Calculated properties

Calculations on MoSe2Te6W3 [P3m1] with HSE06 yield a theoretical band gap of 0.60 eV.

Calculations on Ru3Sc5 [P63/mcm] with r²SCAN yield a permittivity at 633 nm (ε1) of 4.0 and a permittivity at 633 nm (ε2) of 29.